First-principles data

compound	space group	functional	result
Th$_5$AsS$_4$	Immm	r2SCAN	zz component of the As electric-field-gradient tensor in its principal axis system -2.04 ×10²¹ V/m²; η$_Q$(As) 0.35; abs(C$_Q$) for As 15.3 MHz; max. NQR freq. (As) 7.82 MHz
YAuOTe	Cmme	r2SCAN	zz component of the Te electric-field-gradient tensor in its principal axis system 41.0 ×10²¹ V/m²; η$_Q$(Te) 0.77
AlReSi	P4/nmm	r2SCAN	zz component of the Re electric-field-gradient tensor in its principal axis system -24.5 ×10²¹ V/m²; η$_Q$(Re) 0.00; abs(C$_Q$) for Re 1151 MHz; max. NQR freq. (Re) 345 MHz; zz component of the Al electric-field-gradient tensor in its principal axis system -1.18 ×10²¹ V/m²; η$_Q$(Al) 0.00
CaPd2B	P6222	r2SCAN	zz component of the Ca electric-field-gradient tensor in its principal axis system -0.99 ×10²¹ V/m²; η$_Q$(Ca) 0.26; abs(C$_Q$) for Ca 0.973 MHz; max. NQR freq. (Ca) 0.207 MHz; zz component of the Pd electric-field-gradient tensor in its principal axis system 6.99 ×10²¹ V/m²; η$_Q$(Pd) 0.85
AlFeCuO$_4$	C222$_1$	r2SCAN+U	zz component of the Cu electric-field-gradient tensor in its principal axis system -19.6 ×10²¹ V/m²; η$_Q$(Cu) 0.51; abs(C$_Q$) for Cu 104 MHz; max. NQR freq. (Cu) 54.4 MHz; zz component of the Fe electric-field-gradient tensor in its principal axis system 5.62 ×10²¹ V/m²; η$_Q$(Fe) 0.20
MnMg$_3$Tl$_4$F$_{12}$	Im-3m	r2SCAN+U	zz component of the Tl electric-field-gradient tensor in its principal axis system 1.70 ×10²¹ V/m²; η$_Q$(Tl) 0.00; zz component of the Mg electric-field-gradient tensor in its principal axis system -0.72 ×10²¹ V/m²; η$_Q$(Mg) 0.00; abs(C$_Q$) for Mg 3.48 MHz; max. NQR freq. (Mg) 1.04 MHz
CaEu(CN2)Br2	Cm	r2SCAN	zz component of the Ca electric-field-gradient tensor in its principal axis system 1.35 ×10²¹ V/m²; η$_Q$(Ca) 0.87; abs(C$_Q$) for Ca 1.34 MHz; max. NQR freq. (Ca) 0.263 MHz; zz component of the Eu electric-field-gradient tensor in its principal axis system -3.51 ×10²¹ V/m²; η$_Q$(Eu) 0.96
CuZr$_2$N	Cmcm	r2SCAN	zz component of the Cu electric-field-gradient tensor in its principal axis system 3.82 ×10²¹ V/m²; η$_Q$(Cu) 0.58; abs(C$_Q$) for Cu 20.3 MHz; max. NQR freq. (Cu) 10.7 MHz; zz component of the N electric-field-gradient tensor in its principal axis system -0.96 ×10²¹ V/m²; η$_Q$(N) 0.51